Calculated properties

| formula | symmetry | method | remark | result |
|---|---|---|---|---|
| C11H10Cl4N2Pd | P-1, triclinic | r2SCAN+rVV10 | - | m_e* (10° from [101]) 3.9 m₀; m_e* (19° from [10−1]) 12 m₀; m_e* at 12° from the (010) plane normal 38 m₀ |
| K2CuBr2Cl2 | Cmmm, orthorhombic | r2SCAN+rVV10 | - | formation enthalpy -1.48 eV atom⁻¹ |
| FeNiSi2 | Cm, monoclinic | DFT (r2SCAN) | - | Fe 3d electron count per atom (filled states) 7.2; E_F-referenced center of mass of the occupied Fe 3d partial DOS -2.19 eV; Ni 3d electron count per atom (filled states) 8.9; E_F-referenced center of mass of the occupied Ni 3d partial DOS -3.04 eV; Si 3p electron count per atom (filled states) 2.9; E_F-referenced center of mass of the occupied Si 3p partial DOS -5.53 eV |
| KMo3Se3 | P63/m, hexagonal | r2SCAN+SOC | The undoped crystal's own electrons and holes change the coefficient by 10 μV/K or more up to 10²⁰ per cm³ at 300 K, up to 10²⁰ at 600 K and up to 10²⁰ at 900 K, and the second set's often at heavier doping and lower temperature too. Those values, of which some even have their sign reversed, hang on the overlap, and on giving electrons and holes the same relaxation time. r2SCAN can close a real gap. HSE06 gives these bands no gap | undoped electrical conductivity over relaxation time at 300 K 57 ×10¹⁸ per Ω m s; undoped electrical conductivity over relaxation time at 600 K 67 ×10¹⁸ per Ω m s; undoped electrical conductivity over relaxation time at 900 K 68 ×10¹⁸ per Ω m s |